compound  symmetry  case  method  Sommerfeld coefficient γ [mJ/(mol K²)]
Mo-Pt-Co compound MoPt<sub>2</sub>Co  No. 63  -  PBEsol+DMFT  18.792
Ge<sub>2</sub>Ru<sub>3</sub>Sc<sub>3</sub>Si  No. 189  -  PBEsol+DMFT  6.921
manganese vanadium platinum carbide Mn<sub>4</sub>VPtC<sub>2</sub>  No. 71  -  PBEsol+DMFT  27.304
Ta-Nb-Fe-Ni compound TaNbFe<sub>2</sub>Ni<sub>4</sub>  No. 123  1/1 SL  PBEsol+DMFT  49.240
Co-Cu compound CoCu<sub>5</sub>  No. 123  uniaxial [001] strain of +0.75%  PBEsol+DMFT  36.120
MoMn2Pt  P4/mmm  on the lattice of CrMn2Pt  PBEsol+DMFT  24.236
Ta-Nb-W-Mn compound TaNbWMn  No. 44  -  PBEsol+DMFT  6.608
hafnium titanium nitride Hf<sub>2</sub>Ti<sub>2</sub>N<sub>3</sub>  No. 12  (001) surface, d<sub>slab</sub> = 5.1 Å  PBEsol+DMFT  18.676